First-principles data

[r²SCAN + spin-orbit coupling] cubic Rb2TeBr6, CB electrons: thermoelectric power at 900 K and a carrier density of 1e+18 cm⁻³ = -646 uV/K, thermoelectric power at 900 K and a carrier density of 1e+19 cm⁻³ = -448 uV/K, thermoelectric power at 900 K and a carrier density of 1e+20 cm⁻³ = -253 uV/K, thermoelectric power at 900 K and a carrier density of 1e+21 cm⁻³ = -80 uV/K